Calculated properties

Compound; Space group; Method; Speed of sound (shear waves, polycrystal) [km s⁻¹]; Debye temperature (elastic) [K]
B19 VPt; Pmma; DFT-PBEsol; 2.959; 410.0
monoclinic CsSnH; P2_1/m; BEEF-vdW; 1.140; 113.9
trigonal HfNb2Ir9; P-3m1; DFT-HSE06; 3.392; 455.6
cubic MgZnZr6O2; Fm-3m; DFT-PBEsol; 1.886; 246.5